When Al4 C4 Th1 (space group I4/m, tetragonal) is calculated with DFT-LDA, the net moment is 0.00 μB/atom.